| Formula | Symmetry | Case | Method | Remark | E_form (E_F at midgap) [eV] |
|---|---|---|---|---|---|
| stannite-type CuZn2InSe4 | - | magnesium at the indium position (Mg_In), in the growth that favours it most | r2SCAN with HSE06 band edges | further charges may be stable | 0.26 |
| orthorhombic O8 Pb1 Se2 U1 | Pmc2_1, #26 | nitrogen at the oxygen position (N_O), site 4c at 0.35 0.35 0.61, in the growth that favours it most | r2SCAN with HSE06 band edges | - | 3.84 |
| orthorhombic C4 O4 Ru1 | Ibam, #72 | missing carbon atom (v_C), site 8j at 0.26 0.94 0, in the growth that favours it most | r2SCAN+rVV10 with HSE06 band edges | - | 0.98 |
| Ag2SiO3 | P212121 | interstitial Ag, in equilibrium with the phases into which the crystal would decompose | r2SCAN with HSE06 band edges | - | 1.29 |
| 2H-SnS2 | P-3m1 | Nb on Sn's site, in the growth that favours it most | r2SCAN+rVV10 with HSE06 band edges | - | 0.86 |
| hexagonal Cu1 Se7 Si1 Tb3 | P6_3, #173 | magnesium at the terbium position (Mg_Tb), in the growth that favours it most | r2SCAN with HSE06 band edges | further charges may be stable | 0.49 |
| Na2BeSiO4 | P21/c | Be on Si's site, in the growth that favours it most | r2SCAN with HSE06 band edges | further charges may be stable | 1.84 |
| Ruddlesden–Popper Nd2Ti2O5S2 | - | magnesium at the neodymium position (Mg_Nd), in the growth that favours it most | r2SCAN with HSE06 band edges | further charges may be stable | 1.50 |